Calculated properties

Formula & Method & Remark & Result \\
\hline
a-CoMoSc (atomic ratio Co:Mo:Sc = 74:13:13) & DFT (r2SCAN) & a learned potential made the glass & harmonic heat capacity (100 K) 0.234 J/(g K); harmonic heat capacity (150 K) 0.308 J/(g K); harmonic heat capacity (200 K) 0.344 J/(g K); harmonic heat capacity (250 K) 0.363 J/(g K); harmonic heat capacity (300 K) 0.375 J/(g K); harmonic heat capacity (400 K) 0.386 J/(g K) \\
melt-quenched amorphous SiN:H (70 at.% Si, 19 at.% N and 11 at.% H, ρ = 2.304 g/cm³) & r²SCAN+rVV10 & a learned potential made the glass & harmonic heat capacity (100 K) 0.269 J/(g K); harmonic heat capacity (150 K) 0.439 J/(g K); harmonic heat capacity (200 K) 0.575 J/(g K); harmonic heat capacity (250 K) 0.679 J/(g K); harmonic heat capacity (300 K) 0.757 J/(g K); harmonic heat capacity (400 K) 0.862 J/(g K) \\
amorphous Si60H30C10 at 1.992 g/cm³ & r²SCAN+rVV10 & a learned potential made the glass; the alloy has partly unmixed & harmonic heat capacity (500 K) 1.03 J/(g K); harmonic heat capacity (600 K) 1.08 J/(g K) \\
amorphous Ag22In7Se71 & r²SCAN+rVV10 & a learned potential made the glass & harmonic heat capacity (100 K) 0.219 J/(g K); harmonic heat capacity (150 K) 0.249 J/(g K); harmonic heat capacity (200 K) 0.263 J/(g K); harmonic heat capacity (250 K) 0.270 J/(g K); harmonic heat capacity (300 K) 0.274 J/(g K); harmonic heat capacity (400 K) 0.278 J/(g K) \\
amorphous Zr57Mg29La14 oxide & r²SCAN+rVV10 & a learned potential made the glass & harmonic heat capacity (500 K) 0.566 J/(g K); harmonic heat capacity (600 K) 0.584 J/(g K) \\
melt-quenched amorphous Al–B–O (32 at.% Al, 8 at.% B and 60 at.% O) & r²SCAN+rVV10 & a learned potential made the glass & harmonic heat capacity (500 K) 1.05 J/(g K); harmonic heat capacity (600 K) 1.11 J/(g K) \\
a-Fe64Co18Ta8B10 (at.%) & DFT (r2SCAN) & a learned potential made the glass & harmonic heat capacity (100 K) 0.205 J/(g K); harmonic heat capacity (150 K) 0.280 J/(g K); harmonic heat capacity (200 K) 0.321 J/(g K); harmonic heat capacity (250 K) 0.345 J/(g K); harmonic heat capacity (300 K) 0.361 J/(g K); harmonic heat capacity (400 K) 0.377 J/(g K) \\
a-W$_{5}$Ir$_{4}$Au & DFT (r2SCAN) & a learned potential made the glass; some cells are partly ordered & harmonic heat capacity (500 K) 0.131 J/(g K); harmonic heat capacity (600 K) 0.131 J/(g K) \\
amorphous Ti46P24Ta15Zr15 & DFT (r2SCAN) & a learned potential made the glass & harmonic heat capacity (100 K) 0.188 J/(g K); harmonic heat capacity (150 K) 0.254 J/(g K); harmonic heat capacity (200 K) 0.289 J/(g K); harmonic heat capacity (250 K) 0.309 J/(g K); harmonic heat capacity (300 K) 0.322 J/(g K); harmonic heat capacity (400 K) 0.335 J/(g K) \\
melt-quenched amorphous GaGeTe (atomic ratio Ga:Ge:Te = 6:37:57) & r²SCAN+rVV10 & a learned potential made the glass & harmonic heat capacity (500 K) 0.238 J/(g K); harmonic heat capacity (600 K) 0.238 J/(g K) \\
melt-quenched amorphous GeTeSe (atomic ratio Ge:Te:Se = 31:17:52) & r²SCAN+rVV10 & a learned potential made the glass & harmonic heat capacity (100 K) 0.203 J/(g K); harmonic heat capacity (150 K) 0.242 J/(g K); harmonic heat capacity (200 K) 0.261 J/(g K); harmonic heat capacity (250 K) 0.271 J/(g K); harmonic heat capacity (300 K) 0.277 J/(g K); harmonic heat capacity (400 K) 0.284 J/(g K) \\
melt-quenched amorphous SiC$_{0.613}$ (ρ = 2.430 g/cm³) & r²SCAN+rVV10 & a learned potential made the glass & harmonic heat capacity (100 K) 0.210 J/(g K); harmonic heat capacity (150 K) 0.386 J/(g K); harmonic heat capacity (200 K) 0.537 J/(g K); harmonic heat capacity (250 K) 0.658 J/(g K); harmonic heat capacity (300 K) 0.753 J/(g K); harmonic heat capacity (400 K) 0.880 J/(g K) \\
amorphous Fe68Si16Zr16 & DFT (r2SCAN) & a learned potential made the glass & harmonic heat capacity (500 K) 0.423 J/(g K); harmonic heat capacity (600 K) 0.427 J/(g K) \\
melt-quenched amorphous GeSiTe (atomic ratio Ge:Si:Te = 43:19:38) & r²SCAN+rVV10 & a learned potential made the glass & harmonic heat capacity (100 K) 0.194 J/(g K); harmonic heat capacity (150 K) 0.233 J/(g K); harmonic heat capacity (200 K) 0.254 J/(g K); harmonic heat capacity (250 K) 0.266 J/(g K); harmonic heat capacity (300 K) 0.274 J/(g K); harmonic heat capacity (400 K) 0.282 J/(g K) \\
melt-quenched amorphous Al–Si–O (35.8 at.% Al, 3.5 at.% Si and 60.7 at.% O) & r²SCAN+rVV10 & a learned potential made the glass & harmonic heat capacity (500 K) 1.01 J/(g K); harmonic heat capacity (600 K) 1.07 J/(g K) \\
melt-quenched amorphous Ti–Zr–La–O (17.2 at.% Ti, 11 at.% Zr, 6.2 at.% La and 65.6 at.% O) & r²SCAN+rVV10 & a learned potential made the glass & harmonic heat capacity (100 K) 0.195 J/(g K); harmonic heat capacity (150 K) 0.306 J/(g K); harmonic heat capacity (200 K) 0.392 J/(g K); harmonic heat capacity (250 K) 0.456 J/(g K); harmonic heat capacity (300 K) 0.503 J/(g K); harmonic heat capacity (400 K) 0.562 J/(g K) \\